Calculations on K$_2$ZnCH$_6$ in No. 62 with r2SCAN yield a density of 2.06 g/cm³, an energy above competing phases of 36 meV/atom and a cohesive energy of 2.74 eV/atom.
With PET-OMat-S+D3(BJ) (machine-learned potential), we obtain for an isolated sheet of Sb$_2$SeTe$_2$ in No. 160 (2 layers) a cleavage energy of 0.42 J/m2.
Calculations on TiMn$_6$Ir$_6$ in No. 65 with r2SCAN yield a density of 13.85 g/cm³, an energy above competing phases of 63 meV/atom, a cohesive energy of 5.63 eV/atom and a states at Fermi level of 0.45 per eV per atom.
Calculations on marcasite-type ruthenium diarsenide in No. 58 (+3% biaxial strain in the (001) plane) with r2SCAN (remark: without LO-TO splitting) yield a top optical phonon of 276 cm-1.
Calculations on bismuth tellurium iodide in No. 156 with r2SCAN+SOC yield a hole mass (harmonic mean over directions) of 0.529 m_e.
With r2SCAN, of the electrons alone, we obtain for NaNi2S3 in R-3m a refractive index of 3.396.
With PBEsol, we obtain for ordered In$_{0.5}$Al$_{0.5}$N in No. 166 (+3.38% shear strain between [1-100] and [0001]) a mean distance to the nearest neighbour of 2.110 Å, a shortest distance from N to its first shell of neighbours of 2.067 Å and a longest distance from N to its first shell of neighbours of 2.306 Å.
Calculations on HfSiC$_2$ in No. 160 (+1% biaxial strain in the (0001) plane, other dimensions held) with PBEsol yield a mean distance to the nearest neighbour of 1.975 Å, a shortest distance from Si to its first shell of neighbours of 1.894 Å and a longest distance from Si to its first shell of neighbours of 2.003 Å.